| compound | space group | functional | cell volume (12 atoms) [Å³] |
|---|---|---|---|
| Al5As5InSb | Pmm2 | HSE06 | 296.1 |